* ordered HgSe0.5S0.25Te0.25 (Pm): PET-OMat-S (machine-learned potential) (remark: without LO-TO splitting) highest phonon wavenumber at q = 0 (without LO–TO splitting) 219 cm^-1